First-principles data

formula; symmetry; method; remark; result
rhombohedral Ge4As2Te7; R-3m; r²SCAN + SOC; The undoped crystal's own electrons and holes change the coefficient by 10 μV/K or more up to 10¹⁸ per cm³ at 300 K, up to 10¹⁹ at 600 K and up to 10²⁰ at 900 K, and the second set's often at heavier doping and lower temperature too. Those values hang on the gap, and on giving electrons and holes the same relaxation time. r2SCAN can close a real gap; undoped conductivity over relaxation time (300 K) 0.77 ×10¹⁸ per Ω m s
Ta3S5; P1; r²SCAN + SOC; The undoped crystal's own electrons and holes change the coefficient by 10 μV/K or more up to 10²⁰ per cm³ at 300 K, up to 10²⁰ at 600 K and up to 10²⁰ at 900 K, and the second set's often at heavier doping and lower temperature too. Those values hang on the overlap, and on giving electrons and holes the same relaxation time. r2SCAN can close a real gap. HSE06 gives these bands no gap; "undoped conductivity over relaxation time (third, 300 K) 3.8 ×10¹⁸ per Ω m s; undoped conductivity over relaxation time (third, 600 K) 5.7 ×10¹⁸ per Ω m s; undoped conductivity over relaxation time (third, 900 K) 7.4 ×10¹⁸ per Ω m s"
tetragonal Si2BP; I-42d; HSE06 + SOC; -; "undoped conductivity over relaxation time (a, 600 K) 0.0011 ×10¹⁸ per Ω m s; undoped conductivity over relaxation time (a, 900 K) 0.045 ×10¹⁸ per Ω m s; undoped conductivity over relaxation time (c, 600 K) 0.00050 ×10¹⁸ per Ω m s; undoped conductivity over relaxation time (c, 900 K) 0.022 ×10¹⁸ per Ω m s"
triclinic GaS2; P-1; r²SCAN + SOC; The undoped crystal's own electrons and holes change the coefficient by 10 μV/K or more up to 10¹⁸ per cm³ at 900 K, and the second set's often at heavier doping and lower temperature too. Those values hang on the gap, and on giving electrons and holes the same relaxation time. r2SCAN usually makes a gap too narrow. HSE06 gives these bands a gap of 2.16 eV; "undoped conductivity over relaxation time (best conducting, 900 K) 0.0059 ×10¹⁸ per Ω m s; undoped conductivity over relaxation time (second, 900 K) 0.0011 ×10¹⁸ per Ω m s; undoped conductivity over relaxation time (third, 900 K) 0.00054 ×10¹⁸ per Ω m s"